Calculated properties

CsS in P-62m by PBEsol => cell volume (12 atoms) 459.7 Å³
Ge₅Si₃ in P3m1 by PET-MAD-S 1.6 (machine-learned potential) => cell volume 174.4 Å³, number of formula units Z 1
KCaPd2H4 in P4/mmm by r2SCAN => cell volume (Z = 1) 105.9 Å³
LuTi₃N₄ in Pm3̄m by PBEsol => cell volume 81.65 Å³, number of atoms in the cell 8
Y₂ScCu₄Ge₂Si₂ in Immm by r2SCAN => cell volume 362.6 Å³, number of formula units Z 2
Hg₂Zn₂STe₃ in Pmmm by PBEsol => cell volume 188.9 Å³, number of formula units Z 1
Ge11Si in P3m1 by GFN1-xTB (tight binding) => cell volume 289.6 Å³, number of atoms in the cell 12, volume per atom 24.13 Å³
Pt₄Pd₆LiNi in I4/mmm by r2SCAN => cell volume (24 atoms) 344.4 Å³
CaLu₂Ru in P4/mmm by LAK => cell volume (4 atoms) 110.6 Å³, volume per atom 27.66 Å³
SrPd₂As₂ in P4/nmm by PBE => cell volume (10 atoms) 204.8 Å³, volume per atom 20.48 Å³
C₂H₄O₂SeS in Pc by r²SCAN+rVV10 => cell volume (20 atoms) 227.2 Å³
akimotoite (magnesium metasilicate) in R3̄ by r2SCAN => cell volume (hexagonal axes) 262.8 Å³, number of atoms in the cell 30, volume per atom 8.759 Å³
Ca₂ScCu₄Ge₃ in P4̄m2 by SCAN+rVV10 => cell volume 175.4 Å³, number of formula units Z 1
LaAu₄Ag₂ in I4/mmm by SG4 => cell volume 271.7 Å³, number of formula units Z 2, volume per atom 19.41 Å³
Pt3TeS3Se2 in P3m1 by rev-vdW-DF2 => cell volume 177.7 Å³, number of formula units Z 1
Co₂MnSiO₆ in P1̄ by r²SCAN+U => cell volume 427.6 Å³, number of atoms in the cell 40
hcp Fe in P63/mmc by PBEsol => cell volume 19.62 Å³, number of atoms in the cell 2
body-centered cubic vanadium metal by r2SCAN => cell volume (2 atoms) 26.63 Å³
Si2Ge3 in R3m by GFN1-xTB (tight binding) => cell volume (hexagonal axes) 701.5 Å³, number of formula units Z 6
Ga3LuO6 in Cm by SevenNet-0 (machine-learned potential) => cell volume 252.1 Å³, number of atoms in the cell 20
hafnium(IV) sulfide in P6₃mc by PBE+D3(BJ) => cell volume 131.2 Å³, number of formula units Z 2
MgNbVO₂F₈ in Cm by HSE06+D3(BJ) => cell volume (Z = 2) 384.1 Å³
CeRu₂Si₂ in I4/mmm by r²SCAN+rVV10 => cell volume (Z = 2) 169.8 Å³
TiS₅ in Cmcm by rVV10 => cell volume 501.8 Å³, number of formula units Z 4
rhodium ditelluride in Pa3̄ by PBEsol => cell volume 265.8 Å³, number of formula units Z 4
Ti2CoNiSi2 in Amm2 by PBEsol => cell volume (36 atoms) 456.1 Å³
InGa2AlAs4 in Amm2 by r²SCAN-L => cell volume 389.6 Å³, number of formula units Z 2, volume per atom 24.35 Å³
Hf5C3Bi2 in I4/mmm by r2SCAN => cell volume 375.8 Å³, number of atoms in the cell 20
FeCo₃CuAl₃ in R3̄m by r2SCAN => cell volume (hexagonal axes) 282.2 Å³, number of atoms in the cell 24
Y₂HfAs₃ in C2/m by BEEF-vdW => cell volume (12 atoms) 275.3 Å³
BaRhIrSn2 in I-4m2 by SG4 => cell volume 232.3 Å³, number of atoms in the cell 10, volume per atom 23.23 Å³
bixbyite In2O3 in Ia-3 by r2SCAN => cell volume (Z = 16) 1048 Å³